First-principles data

Nb2VO4 (space group Pnnm, no. 58), double counting: following, bands: r2scan, kelvin: 600, wavelength: 633
functional: r2SCAN+DMFT at 600 K with no U on the anions, paramagnetic, at long wavelengths
zero-frequency electronic refractive index n(0) within DMFT: 3.11

cubic AlP(110)/tetragonal ZnSnP2(110) stack, fit 4
functional: r2SCAN+rVV10
ideal work of adhesion: 1.20 J/m2
shortest interatomic distance across the interface: 2.23 Å
interface dipole energy: -0.04 eV

TlSc(BO3)2 (space group R-3, no. 148)
functional: r2SCAN shifted to the HSE06 gap
n⊥c (λ = 589 nm): 2.02
refractive index at 589 nm for light polarized along c: 1.91

SrN3Br (space group P21/m)
functional: DFT (PBEsol)
remark: without LO-TO splitting
highest-frequency Γ mode without LO–TO splitting: 2143 cm^-1

Sr2LaNbO6 (space group I4/m)
functional: DFT (PBEsol)
lowest Γ-point phonon frequency excluding acoustic modes (imaginary reported as negative): -129.2 cm^-1
average electronic part of the relative permittivity: 4.746
n∞ (orientational average): 2.179
linear birefringence (e-ray index minus o-ray index): 0.035

bixbyite In2O3, complex formed by a Mo-for-In substitution and interstitial O
functional: HSE06 hybrid DFT
remark: shallow levels aren't counted
minimum stable charge: 0 e

Na4MgBr6 (space group Cc, no. 9)
functional: r2SCAN+rVV10
number of 4p electrons per bromine atom in filled states: 5.7
barycentre of the filled part of the Br 4p band referenced to the valence band edge Ev: -0.87 eV

CaAgP (space group P63/mmc, no. 194)
functional: HSE06 hybrid DFT
calculated minimum direct band gap: 0.863 eV